First-principles data

1. Cs₂HgSnS₄ [P2₁/c]: r2SCAN+rVV10 conventional cell volume (Z = 4) 1050 Å³, volume per atom 32.80 Å³
2. Y₂HfN₃ [Fddd]: r2SCAN meta-GGA conventional cell volume (96 atoms) 1286 Å³
3. B2 PtAl [Pm3̄m]: rVV10+SOC conventional cell volume (Z = 1) 30.03 Å³
4. LiSr₂AlO₄ [I4̄]: HSE06 hybrid DFT conventional cell volume (16 atoms) 216.8 Å³
5. AlGa3P3As [Cm]: DFT-LDA conventional cell volume (16 atoms) 329.9 Å³
6. GeFBr [C2/m]: rev-vdW-DF2 conventional cell volume (12 atoms) 285.5 Å³, volume per atom 23.79 Å³
7. Ta₃TiMn₈W₄ [Pm3̄m]: DFT (PBEsol) conventional cell volume (16 atoms) 213.2 Å³
8. Ru₃RhSi₄ [Im3̄m]: r2SCAN meta-GGA conventional cell volume 200.3 Å³, number of atoms in the cell 16